Calculated properties

| Formula | Symmetry | Functional | Remark | Result |
|---|---|---|---|---|
| tin tungsten oxide SnWO5 | I4mm, no. 107 | PET-OMAD-S (machine-learned potential) | - | volume of the conventional unit cell 260.1 Å³; number of atoms in the cell 14 |
| LiAgCl2 | R3m | CHGNet 0.3.0+D3(BJ) (machine-learned potential) | doubtful: it relaxed to a cell whose proportions differ from the given one's by over 8% | volume of the conventional unit cell (hexagonal axes, Z = 3) 264.0 Å³ |